Simulation summary

CoPd6Te (cobalt palladium telluride) (Fm-3m), j: 0.3, double counting: fixed, bands: pbesol, kelvin: 600
functional: PBEsol+DMFT at 600 K with J = 0.3 eV and a fixed double counting, paramagnetic
band gap of the paramagnetic state from DMFT: 0.0 eV
largest PM-state long-lived site magnetic moment along one axis calculated with DMFT: 1.80 Bohr magnetons
highest DMFT-calculated instantaneous local moment along the quantization axis: 1.93 Bohr magnetons

VAu4 intermetallic (I4/m), double counting: fixed, bands: pbesol, kelvin: 600
functional: PBEsol+DMFT at 600 K with a fixed double counting, paramagnetic
band gap of the paramagnetic state from DMFT: 0.0 eV
largest PM-state long-lived site magnetic moment along one axis calculated with DMFT: 2.76 Bohr magnetons
highest DMFT-calculated instantaneous local moment along the quantization axis: 3.09 Bohr magnetons

VBi3 intermetallic (Pnma), double counting: fixed, bands: r2scan, kelvin: 600
functional: r²SCAN+DMFT at 600 K with a fixed double counting, paramagnetic
band gap of the paramagnetic state from DMFT: 0.0 eV
DMFT mass renormalization: 1.33
Sommerfeld parameter γ per f.u. in dynamical mean-field theory (DMFT): 7.5 mJ/(mol K²)
largest PM-state long-lived site magnetic moment along one axis calculated with DMFT: 0.45 Bohr magnetons
highest DMFT-calculated instantaneous local moment along the quantization axis: 1.96 Bohr magnetons

CaCoSi (calcium cobalt silicide) (P4/nmm), double counting: fixed, bands: r2scan, kelvin: 600
functional: r²SCAN+DMFT at 600 K with a fixed double counting, paramagnetic
band gap of the paramagnetic state from DMFT: 0.0 eV

V2Mn3Ga intermetallic (P-3m1), double counting: fixed, bands: pbesol, kelvin: 600
functional: PBEsol+DMFT at 600 K with a fixed double counting, paramagnetic
band gap of the paramagnetic state from DMFT: 0.0 eV
DMFT mass renormalization: 2.16
Sommerfeld parameter γ per f.u. in dynamical mean-field theory (DMFT): 33.7 mJ/(mol K²)
largest PM-state long-lived site magnetic moment along one axis calculated with DMFT: 1.29 Bohr magnetons
highest DMFT-calculated instantaneous local moment along the quantization axis: 2.39 Bohr magnetons

Ni3N (nickel nitride) (Pm-3m)
functional: PBEsol+DMFT at 600 K with a fixed double counting, paramagnetic
band gap of the paramagnetic state from DMFT: 0.0 eV
DMFT mass renormalization: 2.17
Sommerfeld parameter γ per f.u. in dynamical mean-field theory (DMFT): 24.3 mJ/(mol K²)
highest DMFT-calculated instantaneous local moment along the quantization axis: 1.09 Bohr magnetons
largest PM-state long-lived site magnetic moment along one axis calculated with DMFT: 0.36 Bohr magnetons
measured: Ni3N (P6322): band gap = 0 eV (metallic, no gap)

CoSbAs (P21/c)
functional: PBEsol+DMFT at 600 K with a fixed double counting, paramagnetic
band gap of the paramagnetic state from DMFT: 0.0 eV
DMFT instantaneous local magnetic moment: 1.352 Bohr magnetons
local magnetic moment at long times in dynamical mean-field theory: 0.03 Bohr magnetons

NaMn6N9 (sodium manganese nitride) (P-62m), double counting: following, bands: pbesol, kelvin: 600
functional: PBEsol+DMFT at 600 K, paramagnetic
band gap of the paramagnetic state from DMFT: 0.0 eV
DMFT mass renormalization: 1.60
Sommerfeld parameter γ per f.u. in dynamical mean-field theory (DMFT): 39.3 mJ/(mol K²)
largest PM-state long-lived site magnetic moment along one axis calculated with DMFT: 0.60 Bohr magnetons
highest DMFT-calculated instantaneous local moment along the quantization axis: 2.02 Bohr magnetons

YCo3Ni2 (P6/mmm)
functional: r²SCAN+DMFT at 600 K with a fixed double counting, paramagnetic
band gap of the paramagnetic state from DMFT: 0.0 eV
highest DMFT-calculated instantaneous local moment along the quantization axis: 1.52 Bohr magnetons
largest PM-state long-lived site magnetic moment along one axis calculated with DMFT: 0.50 Bohr magnetons

La3Co2Ga3 (C2/m)
functional: r²SCAN+DMFT at 600 K with a fixed double counting, paramagnetic
band gap of the paramagnetic state from DMFT: 0.0 eV
DMFT mass renormalization: 1.13
highest DMFT-calculated instantaneous local moment along the quantization axis: 1.39 Bohr magnetons
largest PM-state long-lived site magnetic moment along one axis calculated with DMFT: 0.10 Bohr magnetons